compound	symmetry	theory	result
LiZnPS4	I-4	DFT-r2SCAN	conventional cell volume (14 atoms) 299.0 Å³; volume per atom 21.36 Å³
Y$_{2}$BeC$_{2}$	I4/mmm, tetragonal	r2SCAN+rVV10	cell volume (Z = 2) 153.2 Å³; volume per atom 15.32 Å³
LuY$_{5}$Cu$_{6}$Ge$_{6}$	P31m, trigonal	r2SCAN+rVV10	cell volume 333.5 Å³; number of atoms in the cell 18
Li$_{2}$PtGa	F-43m, cubic	DFT-r2SCAN	conventional cell volume 217.6 Å³; number of formula units Z 4
BaCu$_{2}$	P6/mmm, hexagonal	DFT-PBE	unit cell volume 75.42 Å³; number of formula units Z 1
Mn$_{2}$TiO$_{7}$	C222$_{1}$, orthorhombic	DFT-r2SCAN	unit cell volume (Z = 4) 447.6 Å³
CaCr$_{2}$Bi$_{2}$	I4/mmm, tetragonal	DFT-r2SCAN	cell volume V (Z = 4) 500.6 Å³; volume per atom 25.03 Å³
In$_{5}$BiS$_{2}$Se$_{2}$Te$_{5}$	Cm, monoclinic	rVV10	cell volume (30 atoms) 922.5 Å³
Y$_{2}$ScAs$_{2}$	P4/mbm, tetragonal	DFT-r2SCAN	volume of the conventional unit cell (Z = 2) 227.6 Å³
GaAl$_{3}$N$_{3}$As	Pm, monoclinic	rMS-RPBEl	volume of the conventional unit cell (Z = 1) 107.6 Å³
K$_{3}$FeO$_{4}$	Pnma, orthorhombic	r2SCAN+U	unit cell volume (32 atoms) 543.0 Å³
Sr$_{2}$PtCuAl$_{4}$	Pm, monoclinic	DFT-HSE06	unit-cell volume 176.5 Å³; number of atoms in the cell 8; volume per atom 22.06 Å³